Simulation summary

V2WTaC4 (P2/m)
functional: HISS+SOC
V/N: 10 Å^3/atom

AgHoTe2 (P-421m)
functional: r2SCAN+rVV10 shifted to the HSE06 gap
remark: 4f levels left out
calculated E_onset − E_g: 0.52 eV
optical absorption edge at 10 μm⁻¹ (direct transitions only): 2.55 eV
α_dir(589 nm): 2.7 per μm
theoretical maximum power conversion efficiency of a 0.5 μm thick solar cell from direct absorption: 19.1 %

Ga9Pd2Sc3 (Immm)
functional: r²SCAN
unscreened Drude plasma frequency ħω_p: 2.50 eV
minimum unscreened plasma energy over polarizations: 2.29 eV
first (lowest) plasmon energy: 14.82 eV
Q_LSP (−ε′/ε″) at 633 nm: 0.02
total solar absorptance of an opaque surface: 40 %
T_vis of a 10 nm film: 16 %

AuHf4GeN2 (P-6m2)
functional: r²SCAN
unscreened Drude plasma frequency ħω_p: 3.78 eV
minimum unscreened plasma energy over polarizations: 2.14 eV
first (lowest) plasmon energy: 15.60 eV
Q_LSP (−ε′/ε″) at 633 nm: 0.26
total solar absorptance of an opaque surface: 39 %
T_vis of a 10 nm film: 25 %

At (astatine) (Cmce), atomically thin sheet, thickness of 4 layers
functional: PET-MAD-S 1.6+D3(BJ) (machine-learned potential)
cleavage energy E_cl: 0.3 J/m^2

BaRh2Si9 (C2/c)
functional: r²SCAN
D_calc: 4.75 g/cm^3
E_hull (compound itself excluded from the hull): 11 meV/atom
atomisation energy per atom: 4.97 eV atom⁻¹

InPdRhY (F-43m)
functional: LDA
density of electronic states g(E) within roughly 0.2 eV on either side of the Fermi level: 0.663 states/eV per atom
average Fermi velocity: 4.836 10⁵ m/s

Si2CN4(100)/cubic CdSe(110) interface
functional: r2SCAN+rVV10 with HSE06 band edges
valence band offset ΔE_v (positive if lower in the substrate): -1.40 eV
conduction band offset ΔE_c (positive if lower in the substrate): 2.98 eV

Al7Ag2Mg3 (R-3m), substitutional Sn impurity at the Al site (7-fold site), 1 of 28 replaced
functional: optB88-vdW
remark: doubtful
density of electronic states g(E) within roughly 0.4 eV on either side of the Fermi level: 0.341 states/eV per atom

Mo2ZrN4(310) surface (Cc)
functional: r²SCAN
remark: may be polar
surface energy per unit area: 2.5 J/m^2

BeCl2 (I-42d)
functional: r2SCAN+rVV10
D_calc: 2.21 g/cm^3
E_hull (compound itself excluded from the hull): 6 meV/atom
atomisation energy per atom: 3.87 eV atom⁻¹
experiment: BeCl2 (orthorhombic, Ibam): density 1.899 g/cm³ (298 K); BeCl2 (phase not stated): cohesive energy 1058.1 kJ/mol, or 3.6555 eV per atom (298.15 K, enthalpy of atomisation at 298 K)

ZnAu3Ag4 (Immm)
functional: r²SCAN
EFG V_zz (Zn): 1.96 ×10²¹ V/m²
EFG asymmetry (Zn): 0.19
absolute value of the nuclear quadrupole coupling constant of zinc: 5.79 MHz
highest-frequency Zn NQR line: 1.72 MHz

CuPt2Pd3 (P4/mmm)
functional: r²SCAN
volume dependence of the magnetic moment, ∂ln m/∂ln V: 4.08
bulk modulus under hydrostatic loading: 206 GPa

SnGaV4 (P4/mmm)
functional: HSE06
lowest zone-center optical phonon frequency (negative if imaginary): 120.1 cm-1

NiMn3TaZr (R3m)
functional: r²SCAN
modulus of rigidity: 101 GPa
E: 242 GPa

BeSO4 (beryllium sulfate) (I-4)
functional: r2SCAN+rVV10
D_calc: 2.58 g/cm^3
E_hull (compound itself excluded from the hull): -174 meV/atom
atomisation energy per atom: 5.08 eV atom⁻¹
experiment: density 2.44 g/cm³ (298 K)

Pb(111)/single-layer WSSe (S side down)
functional: r2SCAN+rVV10
unrelaxed separation energy per unit area: 0.410 J/m^2
interface distance d: 3.296 angstrom
contact work function: 3.862 eV
sheet-induced vacuum level shift: -0.182 eV

ZnNiZr2 (P4/mmm)
functional: GGA-PBEsol
V/N: 17 Å^3/atom

Fe3Mn8N8 (C2/m)
functional: r²SCAN
V/N: 10 Å^3/atom

AgInSe2 (silver indium selenide) (R-3m)
functional: r²SCAN
thermal pressure coefficient along the a axis at room temperature: 4.3 MPa/K
temperature derivative of thermal pressure in the b direction at room temperature: 4.3 MPa/K
temperature derivative of thermal pressure in the c direction at room temperature: 4.7 MPa/K

Ti2Ga2Al (Cmc21)
functional: r²SCAN
average Bader volume of Ti: 12.0 Å3
average Bader volume of Ga: 20.8 Å3
average Bader volume of Al: 13.5 Å3

TbHSe (P-6m2)
functional: r²SCAN
average net Bader charge per Tb atom: 1.83 e
average net Bader charge per H atom: -0.61 e
average net Bader charge per Se atom: -1.22 e

CaCs2Br3Cl (Immm)
functional: r2SCAN+rVV10
b-axis hole mass m_h,b: 3.9 m₀
c-axis hole effective mass: 4.9 m₀
hole effective mass along a: 14 m₀

SrCu2(BO3)2 (I-42m), at 300 K
functional: r²SCAN
median v_g of heat-carrying phonons along the direction of lowest κ: 1.6 km s⁻¹